formula	symmetry	case	theory	mean surface energy [J/m²]	mean tensile surface stress averaged over directions [N/m]
YSi3	I4/mmm	(001) facet, 2 Y termination above Y and, on the other side, Y termination above 4 Si	DFT (r2SCAN)	1.18	2.0
Ca3Cu2Al7	R-3m	(10-11) surface, ending in Ca over Al, Ca and Cu and, on the other side, ending in Al over Ca and Cu	DFT (r2SCAN)	1.08	1.1